compound; symmetry; theory; result
UO2(SeO4); P21/c; DFT (r2SCAN); "n(O 2p) per atom summed over filled states 4.6; normalized first moment of the occupied O 2p projected density of states about the VBM -2.16 eV"
Y5Si2Bi2; Cmce, No. 64; r2SCAN+rVV10; "small-sphere absorption in water over the 400–700 nm range 15 μm²/μm³; small-sphere absorption in water over the 700–1350 nm range 5.4 μm²/μm³"
Ta3CSe3; R-3, No. 148; r2SCAN+rVV10; "L* 72; a* value -3; CIELAB b* -1; CIELAB chroma C* 3"
Fm-3m Mg2Ge(111) grown on C2/m As2Te3(001); -; r2SCAN+rVV10; "work per unit area to separate the interface into two free surfaces 0.67 J/m²; shortest interfacial contact distance 2.70 Å; dipole potential step across the interface -1.42 eV"